| formula | symmetry | method | result |
|---|---|---|---|
| YSc2AlN4 | Pm | PET-OMAD-S (machine-learned potential) | cell volume 106.9 Å³; number of formula units Z 1 |
| C14 HfMn2 | P63/mmc | HSE06 | cell volume V (Z = 4) 218.4 Å³ |
| Nd3PaN4 | Pm-3m, cubic | r2SCAN+rVV10 | volume of the conventional unit cell 130.2 Å³; number of formula units Z 1 |
| ZrSiS4 | I41/a | PBEsol | unit-cell volume (Z = 4) 440.5 Å³; volume per atom 18.35 Å³ |
| Ag3Co(NH3)2(CN)6 | C2/c, monoclinic | r2SCAN+rVV10 | unit-cell volume 1329 Å³; number of formula units Z 4 |
| 211 MAX phase Nb2AlC | - | HSE06 | unit-cell volume (8 atoms) 114.9 Å³ |
| TiWRuC | P-6m2, hexagonal | LDA | unit cell volume 97.27 Å³; number of atoms in the cell 8 |
| GeC | Cm, monoclinic | PBEsol | unit cell volume 242.0 Å³; number of formula units Z 10 |